First-principles data

Within r2SCAN+rVV10, KCuTe (space group No. 194) is found to have a ⟨q_Bader⟩(K) of 0.78 e, a ⟨q_Bader⟩(Cu) of 0.06 e and a ⟨q_Bader⟩(Te) of -0.84 e.

Within r2SCAN, ZrNb2Si2 (space group No. 127) is found to have a ⟨q_Bader⟩(Zr) of 1.24 e, a ⟨q_Bader⟩(Nb) of 0.64 e and a ⟨q_Bader⟩(Si) of -1.26 e.

HfCrFeAl (space group F-43m) was studied in r2SCAN, where its ⟨q_Bader⟩(Hf) equals 1.14 e, its ⟨q_Bader⟩(Cr) equals -0.38 e, its ⟨q_Bader⟩(Fe) equals -1.42 e and its ⟨q_Bader⟩(Al) equals 0.66 e.

Within r2SCAN+U, AuCrO4 (space group No. 11) is found to have a ⟨q_Bader⟩(Au) of 1.16 e, a ⟨q_Bader⟩(Cr) of 2.15 e and a ⟨q_Bader⟩(O) of -0.83 e.